First-principles data

Sc2Te3 (C2/c), at 4 GPa
functional: PET-OMAD-S (machine-learned potential)
softest optical mode frequency at q = 0 (negative if unstable): 41.03 cm^-1

CaSiN2 (I-42d)
functional: r²SCAN
high-frequency dielectric constant ε∞: 4.64
ε_ion: 9.74
n: 2.15
birefringence magnitude: 0.032
sub-bandgap reflectance: 0.134
electronic polarizability: 6.27 Å³ per formula unit

orthorhombic SbSBr (Pnma, no. 62)
functional: r2SCAN+rVV10
specific heat capacity at constant volume cV (T = 298 K): 0.303 J/g·K

Sr6Mg7H26 (C2/m)
functional: r²SCAN
calculated lowest direct bandgap: 3.85 eV

tetragonal Ba5Sb3O (I4/mcm, no. 140)
functional: r2SCAN+rVV10
E_form: -1.67 eV atom⁻¹

tetragonal CoGa4Al (I4/mcm, no. 140)
functional: r²SCAN
shear modulus: 42 GPa
Young's modulus of elasticity: 110 GPa

orthorhombic Mn2Fe3Ga3(001) (Pmmm, no. 47)
functional: RPBE
adsorption energy of atomic hydrogen at the GGA-RPBE level: 0.074 eV

trigonal Sc2O2S (P-3m1, no. 164), electrons
functional: r2SCAN + SOC
peak relaxation-time-normalized power factor at room temperature: 7.7 ×10¹⁰ W/(m K² s)
peak relaxation-time-normalized power factor at 600 K: 21 ×10¹⁰ W/(m K² s)
peak relaxation-time-normalized power factor at 900 K: 35 ×10¹⁰ W/(m K² s)

orthorhombic NaCrTiO4 (Imma, no. 74)
functional: r2SCAN+U shifted to the HSE06 gap
refractive index along the a axis at 589 nm: 2.12
index of refraction along b at a wavelength of 589 nm: 2.07
n (E ∥ c, λ = 589 nm): 2.13

MgBe2Se3 (Cc)
functional: r²SCAN
net magnetic moment μ: 0.00 μB/atom

monoclinic Y2Ti3B2 (P2/m, no. 10)
functional: r²SCAN
remark: the magnetic order is undecided
largest atomic magnetic moment: 0.87 μ_B
magnetization: 0.18 T
modulus of the electron spin polarization P(EF): 1 %

rutile SnO2, indium substituting for tin paired with aluminum substituting for tin
functional: HSE
remark: Al_Sn–In_Sn(+2) can rearrange into a lower defect; the host may rearrange around Al_Sn–In_Sn(+2); the host may rearrange around Al_Sn–In_Sn(+1)
E(2+/+) - E_VBM: 0.02 eV
E_CBM - E(2+/+): 2.82 eV

graftonite Fe3(PO4)2 (P21/c)
functional: HSE
calculated E_gap: 3.80 eV

monoclinic Sc2Rh3Zn2 (C2/m, no. 12)
functional: r²SCAN
remark: metallic, and in good metals electrons carry most of the heat
K/μ: 2.58
longitudinal wave speed cL: 4.91 km/s
transverse acoustic velocity: 2.48 km/s
Debye velocity: 2.78 km/s
Debye temperature TD: 331 K
theoretical minimum κL: 0.88 W m-1 K-1

orthorhombic Tm5Pb2Ge2(401) (Cmce, no. 64)
functional: r²SCAN
electron work function: 3.91 eV

Bi2(SO4)(TeO3)2 (C2/c), N on O's site, site 8f at 0.2 0.39 0.01
functional: DD-RSH-CAM
E(3+/2+) - E_VBM: 2.48 eV
E_CBM - E(3+/2+): 3.63 eV
E(2+/-) - E_VBM: 2.49 eV
E_CBM - E(2+/-): 3.62 eV

tetragonal BeCdSi2Sb4 (I-4, no. 82)
functional: HSE
net magnetic moment μ: 0.00 μB/atom

trigonal Ti3TaAl2N2 (P3m1, no. 156)
functional: r²SCAN
shear modulus: 127 GPa
Young's modulus of elasticity: 308 GPa
Poisson's ratio ν: 0.22
ρ: 6.37 g/cm³
bulk modulus under hydrostatic loading: 182 GPa
universal anisotropy: 0.06

SrMgAgIn2 (Imm2)
functional: r²SCAN
stiffness coefficient c11: 56.4 GPa
stiffness coefficient c12: 33.1 GPa
stiffness coefficient c13: 45.0 GPa
stiffness coefficient c22: 67.7 GPa
stiffness coefficient c23: 36.5 GPa
stiffness coefficient c33: 68.0 GPa

Mg6In5Sn (Immm)
functional: r²SCAN
E_form: -0.13 eV atom⁻¹

cubic Ba2ScRuO6 (Fm-3m, no. 225)
functional: r²SCAN
⟨V_Bader⟩(Ba): 21.1 Å³
⟨V_Bader⟩(Sc): 8.2 Å³
⟨V_Bader⟩(Ru): 9.7 Å³
⟨V_Bader⟩(O): 12.4 Å³

monoclinic Cu2ZnSiTe2S2 (C2, no. 5), vanadium substituting for zinc, in the growth that favours it most
functional: r2SCAN with HSE06 band edges
defect formation energy at the valence band maximum (q = +2): 0.84 eV
defect formation energy at the valence band maximum (q = +1): 0.43 eV
defect formation energy at the valence band maximum (q = 0): 1.11 eV
defect formation energy at the valence band maximum (q = -1): 2.91 eV
defect formation energy at the valence band maximum (q = -2): 5.04 eV
defect formation energy at the valence band maximum (q = -3): 7.00 eV

triclinic RbAg2MnCl8 (P-1, no. 2)
functional: r2SCAN+U+rVV10
calculated E_gap: 0.44 eV

tetragonal Na2NdHoO4 (I-4m2, no. 119)
functional: r²SCAN
hole effective mass in the ab plane: 0.70 m₀
hole effective mass along [001]: 20 m₀